Computed values

According to r2SCAN, BaCoGa3 (Pm-3m) has a reflectivity (450 nm) of 56 %, a reflectivity (550 nm) of 50 %, a reflectivity (633 nm) of 50 % and a reflectivity (650 nm) of 49 %. According to LDA, C5Mo2Si2Ti (R3m) has an enthalpy of formation of 0.10 eV per atom. At the r2SCAN with HSE06 band edges level, the AlGaN2 (10-10)/WP2 interface (remark: this method failed its lab check) shows an electron Schottky barrier of 1.18 eV and a hole Schottky barrier of 3.01 eV. According to SCAN+rVV10, Au2Ti (I4/mmm) has a magnetic moment of 0.12 μ_B/atom. At the HSE06 level, AlCaMnO4 (Pnma) shows a calculated E_gap of 2.57 eV. At the PBE0 level, Si on Hf's site next to Si on Hf's site in monoclinic HfO2 (P21/c) (remark: some electrons of Si_Hf–Si_Hf(-4) may be the host's own; Si_Hf–Si_Hf(-4) may not be converged; some electrons of Si_Hf(-2) may be the host's own) shows a binding energy ((Si(Hf)–Si(Hf))^{4-} from Si(Hf)^{2-} + Si(Hf)^{2-}, positive means attraction) of -0.36 eV. According to r2SCAN, ScZr2Ni4Ge4 (Immm) has an average partial charge on scandium by Bader partitioning of 1.55 e, an average partial charge on zirconium by Bader partitioning of 1.62 e, an average partial charge on nickel by Bader partitioning of -0.42 e and an average partial charge on germanium by Bader partitioning of -0.78 e. According to r2SCAN, AlInN3Sc (P-3m1) has a lowest optical phonon frequency at Γ (imaginary shown as negative) of 86.22 cm-1, a mean κ_lat (T = 300 K) of 8.132 W/m-K, a lattice thermal conductivity perpendicular to the c axis at 300 K of 8.970 W/m-K and an average κ_L at 300 K (isotopically pure) of 8.137 W/m-K.